First-principles data

When BiPtTiO6 (space group P312) is calculated with r²SCAN+rVV10, the crystal density is 8.32 g cm⁻³, the decomposition energy (negative if stable) is 79 meV/atom and the E_coh is 5.12 eV/atom.

We ran r²SCAN+rVV10 on TcOCl2 (space group Immm) and found that its mean Bader charge on technetium atoms is 1.83 e, its mean Bader charge on oxygen atoms is -0.91 e and its mean Bader charge on chlorine atoms is -0.46 e.

We ran r²SCAN on Au3BaSi (space group R3m) and found that its interband contribution to ε2 at 0.5 eV is 14, its interband contribution to ε2 at 0.75 eV is 13, its interband contribution to ε2 at 1 eV is 16, its interband contribution to ε2 at 1.25 eV is 20, its interband contribution to ε2 at 1.5 eV is 24 and its interband contribution to ε2 at 2 eV is 11.

We ran r²SCAN on DyLi3Sb2 (space group P-3m1) and found that its R at λ = 450 nm is 39 %, its R at λ = 550 nm is 42 %, its R at λ = 633 nm is 44 % and its R at λ = 650 nm is 44 %.

When Ca4PCl5 (space group C2/m) is calculated with r²SCAN+rVV10 shifted to the HSE06 gap, the direct optical absorption onset E_onset at 1 μm⁻¹ is 2.81 eV, the calculated absorption onset energy minus bandgap is 0.03 eV, the direct optical absorption onset E_onset at 10 μm⁻¹ is 3.91 eV, the α at 589 nm (direct transitions only) is 0.00 per μm and the photovoltaic efficiency limit of a 0.5 μm film from direct optical transitions is 6.6 %.

When Ag2SiP2 (space group I-42d) is calculated with r²SCAN with spin–orbit coupling (remark: The undoped crystal's own electrons and holes change the coefficient by 10 μV/K or more up to 10¹⁸ per cm³ at 600 K and up to 10¹⁹ at 900 K, and the second set's often at heavier doping and lower temperature too. Those values, of which some even have their sign reversed, hang on the gap, and on giving electrons and holes the same relaxation time. r2SCAN usually makes a gap too narrow. HSE06 gives these bands a gap of 0.62 eV), the undoped electrical conductivity over relaxation time at 300 K is 0.0013 ×10¹⁸ per Ω m s, the undoped electrical conductivity over relaxation time at 600 K is 0.10 ×10¹⁸ per Ω m s and the undoped electrical conductivity over relaxation time at 900 K is 0.54 ×10¹⁸ per Ω m s.

We ran MACE-MPA-0 (machine-learned potential) on IrNi (space group R-3m) and found that its ΔHf is 0.0 eV/atom.

When ordered K0.75Rb0.25F (space group Cmmm) is calculated with PET-MAD-S 1.6+D3(BJ) (machine-learned potential), the min. optical phonon freq. at Γ (imag. as negative) is 79.01 1/cm.

When cubic TiC(100)/C15 NdMg2(111), fit 2 is calculated with r²SCAN+rVV10, the separation work is 2.25 J/m^2, the minimum interfacial distance is 2.25 angstrom and the ΔΦ (TiC relative to NdMg2) is 1.38 eV.

We ran r²SCAN on SnGa2Pd8 (space group C2/m) and found that its DOS at EF with SOC is 0.36 per eV per atom.

When Mn on Si's site in amorphous Si2N2O (mean over sites, Fermi level at the valence band's top, against δ-Mn and Si) is calculated with r²SCAN (remark: the same calculation in HSE06 failed its lab check in oxides; a learned potential made the glass), the ΔEf (charge state +1) is 2.96 eV, the ΔEf (charge state 0) is 3.06 eV, the ΔEf (charge state -1) is 4.42 eV and the ΔEf (charge state -2) is 7.34 eV.

We ran r²SCAN+rVV10 on Na4Sc3UTe8 (space group R-3m) and found that its first-neighbor distance r(Sc–Te) is 2.96 angstrom, its first-neighbor distance r(Na–Te) is 3.10 angstrom and its first-neighbor distance r(U–Te) is 3.10 angstrom.

We ran HISS on Ga2CuAsSe2 (space group I-4m2) (at the lattice parameters of CuGa2AsTe2) and found that its calculated energy gap is 0.7 eV.

When Mg14CoCrO16 (space group P4/mmm) is calculated with r²SCAN+U, the first-neighbor distance r(Mg–O) is 2.01 angstrom, the first-neighbor distance r(Cr–O) is 2.06 angstrom and the first-neighbor distance r(Co–O) is 2.11 angstrom.

We ran PET-MAD-S 1.6 (machine-learned potential) on rubidium tetrathioarsenate (Rb3AsS4) (space group I-43m) and found that its elastic constant C11 is 38.35 GPa, its elastic constant C12 is 5.73 GPa and its elastic constant C44 is -4.09 GPa.

We ran r²SCAN on Lu2Ba3O5S (space group P4/mmm) and found that its first-neighbor distance r(Lu–O) is 2.08 angstrom, its first-neighbor distance r(Ba–O) is 2.70 angstrom and its first-neighbor distance r(Ba–S) is 3.50 angstrom.

We ran r²SCAN on the (10-10) surface of CsH (space group P63/mmc) (11.2 Å film) and found that its specific surface energy is 0.2 J/m^2.

We ran r²SCAN+U+rVV10 on NiSb2F8·6H2O (space group P21/c) and found that its magnitude of the spin contribution to the nickel magnetic moment in the presence of SOC is 1.74 Bohr magnetons and its total spin magnetic moment with spin-orbit coupling is 2.00 μB per formula unit.

When Al5CoTe3O18 (space group C2/m) is calculated with r²SCAN, the shear modulus of elasticity is 145 GPa and the elastic modulus (E) is 359 GPa.

When FeCu8Y3Sr6O22 (space group P2/m) is calculated with r²SCAN+U, the mean atomic volume is 12 Å3/atom.

When CeAlH6 (space group R-3m) is calculated with r²SCAN, the crystal density is 3.84 g cm⁻³.

We ran r²SCAN on InAu2Ba3 (space group P4/mmm) and found that its EFG Vzz (In) is -11.4 ×10²¹ V/m², its EFG asymmetry parameter η at the In site is 0.00, its abs(CQ) for In is 212 MHz and its highest NQR transition frequency for In is 35.3 MHz.

We ran r²SCAN+U on ZnNiTiP3O12 (space group R3c) and found that its Ni local moment is 1.35 Bohr magnetons.

When Te vacancy in Zn3TeS2 (space group Cc) is calculated with r²SCAN with HSE06 band edges, the ε(2+/0) − Ev is 1.23 eV and the Ec − ε(2+/0) is 1.35 eV.